First-principles data

| Crystal | Space group | System | Functional | Calculated smallest direct gap [eV] |
|---|---|---|---|---|
| Al2GaN4Sc | #25 | (001) biaxial strain, ε∥ = +2%, ε⊥ = 0 | DD-RSH-CAM | 4.506 |